rhombohedral RhLaH6 (space group R-3m) by HSE06 → cell volume V (hexagonal axes) 220.4 Å³, number of atoms in the cell 24
monoclinic Ni4SiGe3 (space group Pm) by r2SCAN → cell volume V (8 atoms) 103.5 Å³, volume per atom 12.94 Å³
cubic VCa3O4 (space group Pm-3m) by r2SCAN → cell volume V (8 atoms) 101.9 Å³
orthorhombic AuRb3Br2 (space group Immm) by MACE-MPA-0 (machine-learned potential) → cell volume V 508.0 Å³, number of atoms in the cell 12
CTGS (TaGa3Ca3Si2O14) by HSE06+D3 → cell volume V 277.2 Å³, number of atoms in the cell 23, volume per atom 12.05 Å³
tetragonal Hg3BeTe4 (space group I-42m) by r2SCAN → cell volume V 507.6 Å³, number of formula units Z 2
Ti6CN5 (space group Cmmm) by PBE → cell volume V 232.0 Å³, number of formula units Z 2
WN (space group P63mc) by MACE-MPA-0 (machine-learned potential) → cell volume V (Z = 2) 48.11 Å³, volume per atom 12.03 Å³
monoclinic Na3PrB2O6 (space group P21/c) by r2SCAN → cell volume V 596.2 Å³, number of formula units Z 4
monoclinic In4Al2Sr3 (space group C2/m) by r2SCAN → cell volume V 524.7 Å³, number of atoms in the cell 18
tetragonal AlZnAu2La (space group I-4m2) by r2SCAN+SOC → cell volume V 208.3 Å³, number of atoms in the cell 10
Hf5Si3 (space group I4/mcm) by r2SCAN → cell volume V (Z = 4) 583.7 Å³
VTeS (space group C2/m) by r2SCAN → cell volume V 285.8 Å³, number of atoms in the cell 12
fcc Ir (space group Fm-3m) by revPBE → cell volume V (4 atoms) 58.57 Å³
trigonal GaScB (space group P-3m1) by r2SCAN → cell volume V 87.96 Å³, number of formula units Z 2
trigonal ZnRhTi (space group P-3m1) by r2SCAN → cell volume V (Z = 2) 86.52 Å³, volume per atom 14.42 Å³
Bi2Hg3S2Cl8 (space group C2/m) by r2SCAN0 → cell volume V 816.9 Å³, number of atoms in the cell 30
Ba2MnVSb4 (space group I-4m2) by MACE-MPA-0 (machine-learned potential) (remark: not the ground state) → cell volume V 490.2 Å³, number of formula units Z 2, volume per atom 30.63 Å³
orthorhombic Ga3AgSr (space group Fmm2) by HISS → cell volume V (Z = 4) 429.8 Å³, volume per atom 21.49 Å³
triclinic AlAgCl3I (space group P1) by r2SCAN → cell volume V 191.3 Å³, number of atoms in the cell 6
1T-SnSe2 (space group P-3m1) by r2SCAN+rVV10 → cell volume V 78.96 Å³, number of formula units Z 1
hexagonal Ga2Ni3Ge (space group P-6m2) by r2SCAN → cell volume V 82.98 Å³, number of atoms in the cell 6
cubic Ag3Pd (space group Pm-3m) by r2SCAN → cell volume V 66.39 Å³, number of atoms in the cell 4
triclinic NiRuWNb (space group P-1) by PBEsol → cell volume V 56.49 Å³, number of atoms in the cell 4
ZrNbCSi (space group R3m) by PET-OMAD-S (machine-learned potential) → cell volume V (hexagonal axes) 177.2 Å³, number of atoms in the cell 12
monoclinic Co2Se3 (space group P21/m) by r2SCAN → cell volume V 173.0 Å³, number of formula units Z 2, volume per atom 17.30 Å³
tetragonal Be4B (space group P4/nmm) by vdW-DF-cx → cell volume V 79.30 Å³, number of atoms in the cell 10
monoclinic CdAgCuSiTe4 (space group C2) by HSE06 → cell volume V (Z = 2) 477.8 Å³, volume per atom 29.86 Å³
orthorhombic Pd13Ni3 (space group Amm2) by r2SCAN → cell volume V (Z = 2) 459.2 Å³
MgCd2 (space group Fd-3m) by PET-OMAD-S (machine-learned potential) → cell volume V 517.4 Å³, number of formula units Z 8
rhombohedral Zn3Cu2O5 (space group R3m) by r2SCAN → cell volume V (hexagonal axes) 346.7 Å³, number of formula units Z 3
LiCaBr3 (space group Imm2) by r2SCAN → cell volume V 288.3 Å³, number of formula units Z 2